DFT results

Within r²SCAN, Pb3In3IrNi5 (space group Pmm2) is found to have a magnetic moment of 0.00 μB per formula unit.
Within r²SCAN, V4Fe3Co3Al2 (space group I4/mmm) (remark: doubtful; another spin order may be lower) is found to have a net magnetic moment of 4.97 μB per formula unit.
Within PBE, CuCo2Ti (space group P3m1) (remark: another spin order may be lower) is found to have a total magnetic moment per formula unit of 2.99 μB.
CoK2O3 (space group P21/m) was studied in r²SCAN, where its total spin moment equals 0.00 μB/formula unit.
Within PBE, InPtMn (space group P63/mmc) is found to have a magnetic moment per formula unit of 3.95 μB.
Sr3P6O6N8 (space group P-3) was studied in r²SCAN, where its net moment equals 0.00 μB per formula unit.
copper selenite (space group P-1) was studied in LDA (remark: not the ground state), where its magnetic moment equals 1.0 μB per formula unit.
Within PBE, Ni2SrP3 (space group P21/c) is found to have a magnetic moment of 0.00 μB/formula unit.
RhCo7 (space group Imm2) was studied in r²SCAN (remark: another spin order may be lower), where its magnetic moment equals 13.40 μB per formula unit.
ZnCa2N2 (space group I4/mmm) was studied in HSEsol, where its magnetic moment equals 0.00 μB per formula unit.
Ni-diopside (NiCaSi2O6) was studied in r2SCANh, where its magnetic moment per formula unit equals 0.00 μB.
Within r²SCAN, Sr2BaSiO5 (space group I4/mcm) is found to have a magnetic moment of 0.00 μB/formula unit.
barium tungstate-II was studied in r²SCAN, where its total magnetic moment equals 0.00 μB per formula unit.
TaGd3O7 (space group P-1) was studied in r²SCAN, where its total spin moment per formula unit equals 0.00 μB.
Within r2SCAN+rVV10, Hg4AsCl4 (space group C2/m) is found to have a total magnetic moment per formula unit of 0.00 μB.
VLaOTe2 (space group C2/m) was studied in r2SCAN+rVV10, where its net moment equals 2.20 μB/formula unit.
Within r²SCAN, CoCrTi (space group Imma) is found to have a total magnetic moment of 0.00 μB/formula unit.
Within r²SCAN, La-123 (space group Pmmm) is found to have a net magnetic moment per formula unit of 0.00 μB.
Zr2Ti (space group P-62m) was studied in r²SCAN, where its magnetic moment equals 0.00 μB per formula unit.
Hf2Ni3Cu4Cd2Zn (space group Cmc21) was studied in r2SCAN+rVV10, where its net moment equals 0.00 μB per formula unit.
Within r²SCAN, TcScGe2 (space group Immm) is found to have a total magnetic moment of 0.00 μB per formula unit.
orthorhombic calcium zirconate (space group Pnma) was studied in PBEsol, where its net moment per formula unit equals 0.00 μB.
Within r²SCAN, BiPbRb (space group Pnma) is found to have a net magnetic moment of 0.00 μB per formula unit.
SnPt3Fe2 (space group Cmmm) was studied in r²SCAN, where its total spin moment equals 6.76 μB/formula unit.